Computed values

| Compound | Symmetry | Functional | Result |
|---|---|---|---|
| CsCl-type MgO | - | r²SCAN shifted to the HSE06 gap | direct absorption edge (α = 10 μm⁻¹) 5.80 eV; direct contribution to the absorption coefficient at 589 nm 0.00 per μm; theoretical maximum power conversion efficiency of a 0.5 μm thick solar cell from direct absorption 0.0 % |
| elpasolite Cs₂NaLaF₆ | Fm-3m | r²SCAN shifted to the HSE06 gap | direct absorption edge (α = 10 μm⁻¹) 9.39 eV; direct contribution to the absorption coefficient at 589 nm 0.00 per μm; theoretical maximum power conversion efficiency of a 0.5 μm thick solar cell from direct absorption 0.0 % |
| Cr₂AmF₁₂ | P-1 | r²SCAN+U+rVV10 shifted to the HSE06 gap | direct absorption edge (α = 10 μm⁻¹) 1.92 eV; direct contribution to the absorption coefficient at 589 nm 24 per μm; theoretical maximum power conversion efficiency of a 0.5 μm thick solar cell from direct absorption 23.5 % |
| RaPa2N4 | Fd-3m | r²SCAN shifted to the HSE06 gap | direct absorption edge (α = 10 μm⁻¹) 3.71 eV; direct contribution to the absorption coefficient at 589 nm 0.00 per μm; theoretical maximum power conversion efficiency of a 0.5 μm thick solar cell from direct absorption 0.7 % |
| Rb2NiF6 | Fm-3m | r²SCAN+U shifted to the HSE06 gap | direct absorption edge (α = 10 μm⁻¹) 5.24 eV; direct contribution to the absorption coefficient at 589 nm 0.00 per μm; theoretical maximum power conversion efficiency of a 0.5 μm thick solar cell from direct absorption 0.0 % |
| elpasolite Cs₂NaCeCl₆ | - | r²SCAN+U shifted to the HSE06 gap | direct absorption edge (α = 10 μm⁻¹) 8.00 eV; direct contribution to the absorption coefficient at 589 nm 0.00 per μm; theoretical maximum power conversion efficiency of a 0.5 μm thick solar cell from direct absorption 0.0 % |
| Cs2NaBiCl6 | Fm-3m | r²SCAN+rVV10 shifted to the HSE06 gap | direct absorption edge (α = 10 μm⁻¹) 4.97 eV; direct contribution to the absorption coefficient at 589 nm 0.00 per μm; theoretical maximum power conversion efficiency of a 0.5 μm thick solar cell from direct absorption 0.0 % |
| Sr₂MnHfO₆ | Fm-3m | r²SCAN+U shifted to the HSE06 gap | direct absorption edge (α = 10 μm⁻¹) 4.00 eV; direct contribution to the absorption coefficient at 589 nm 0.00 per μm; theoretical maximum power conversion efficiency of a 0.5 μm thick solar cell from direct absorption 0.1 % |
| antifluorite Rb₂O | - | r²SCAN+rVV10 shifted to the HSE06 gap | direct absorption edge (α = 10 μm⁻¹) 3.90 eV; direct contribution to the absorption coefficient at 589 nm 0.00 per μm; theoretical maximum power conversion efficiency of a 0.5 μm thick solar cell from direct absorption 0.9 % |
| Ra2ScAmO6 | Fm-3m | r²SCAN shifted to the HSE06 gap | direct absorption edge (α = 10 μm⁻¹) 3.19 eV; direct contribution to the absorption coefficient at 589 nm 0.00 per μm; theoretical maximum power conversion efficiency of a 0.5 μm thick solar cell from direct absorption 3.4 % |
| Cs₂PdI₂Cl₄ | I4/mmm | r²SCAN+rVV10 shifted to the HSE06 gap | direct absorption edge (α = 10 μm⁻¹) 1.84 eV; theoretical maximum power conversion efficiency of a 0.5 μm thick solar cell from direct absorption 22.6 % |
| Fr₂PdH₆ | Fm-3m | r²SCAN shifted to the HSE06 gap | direct absorption edge (α = 10 μm⁻¹) 4.84 eV; direct contribution to the absorption coefficient at 589 nm 0.00 per μm; theoretical maximum power conversion efficiency of a 0.5 μm thick solar cell from direct absorption 0.0 % |
| Rb₂KIrH₆ | Fm-3m | r²SCAN shifted to the HSE06 gap | direct absorption edge (α = 10 μm⁻¹) 5.74 eV; direct contribution to the absorption coefficient at 589 nm 0.00 per μm; theoretical maximum power conversion efficiency of a 0.5 μm thick solar cell from direct absorption 0.0 % |
| Sr2ScTaO6 | Fm-3m | r²SCAN shifted to the HSE06 gap | direct absorption edge (α = 10 μm⁻¹) 5.54 eV; direct contribution to the absorption coefficient at 589 nm 0.00 per μm; theoretical maximum power conversion efficiency of a 0.5 μm thick solar cell from direct absorption 0.0 % |
| Rb₄Mg₃SnCl₁₂ | Im-3m | r²SCAN+rVV10 shifted to the HSE06 gap | direct absorption edge (α = 10 μm⁻¹) 4.78 eV; direct contribution to the absorption coefficient at 589 nm 0.00 per μm; theoretical maximum power conversion efficiency of a 0.5 μm thick solar cell from direct absorption 0.0 % |
| La₃As₅O₁₂ | I-43m | r²SCAN shifted to the HSE06 gap | direct absorption edge (α = 10 μm⁻¹) 4.61 eV; direct contribution to the absorption coefficient at 589 nm 0.00 per μm; theoretical maximum power conversion efficiency of a 0.5 μm thick solar cell from direct absorption 0.0 % |
| C₃₀H₄₀N₂O₂S₄ | P-1 | r²SCAN+rVV10 shifted to the HSE06 gap | direct absorption edge (α = 10 μm⁻¹) 1.59 eV; theoretical maximum power conversion efficiency of a 0.5 μm thick solar cell from direct absorption 21.3 % |
| cubic perovskite PrAlO₃ | - | r²SCAN shifted to the HSE06 gap | direct absorption edge (α = 10 μm⁻¹) 6.19 eV; direct contribution to the absorption coefficient at 589 nm 0.00 per μm; theoretical maximum power conversion efficiency of a 0.5 μm thick solar cell from direct absorption 0.0 % |
| MnF₂ | Fm-3m | r²SCAN+U shifted to the HSE06 gap | direct absorption edge (α = 10 μm⁻¹) 7.70 eV; direct contribution to the absorption coefficient at 589 nm 0.00 per μm; theoretical maximum power conversion efficiency of a 0.5 μm thick solar cell from direct absorption 0.0 % |
| BaSb | P-6m2 | r²SCAN+rVV10 shifted to the HSE06 gap | direct absorption edge (α = 10 μm⁻¹) 1.68 eV; theoretical maximum power conversion efficiency of a 0.5 μm thick solar cell from direct absorption 8.7 % |
| FrZnF₃ | Pm-3m | r²SCAN shifted to the HSE06 gap | direct absorption edge (α = 10 μm⁻¹) 7.69 eV; direct contribution to the absorption coefficient at 589 nm 0.00 per μm; theoretical maximum power conversion efficiency of a 0.5 μm thick solar cell from direct absorption 0.0 % |
| Ba₄Ga₆O₁₂S | I-43m | r²SCAN shifted to the HSE06 gap | direct absorption edge (α = 10 μm⁻¹) 5.18 eV; direct contribution to the absorption coefficient at 589 nm 0.00 per μm; theoretical maximum power conversion efficiency of a 0.5 μm thick solar cell from direct absorption 0.7 % |